Calculated properties

With r2SCAN meta-GGA, we obtain for fluorite-type NbH2 [Fm-3m] (-1.2% uniaxial strain along [001]) a density of states within about 0.2 eV of the Fermi level of 0.318 states/eV per atom, a mean Fermi velocity of 5.643 10⁵ m/s, a Drude plasma energy (mean over directions) of 6.097 eV, a Drude plasma energy (in the basal plane) of 6.174 eV, a Drude plasma energy (along c) of 5.938 eV and a resistivity times mean free path, ρλ (mean over directions) of 8.088 10⁻¹⁶ Ω m². With DFT-LDA, we obtain for H-phase Ti2AlC (at 10 GPa) a density of states within about 0.2 eV of the Fermi level of 0.329 states/eV per atom.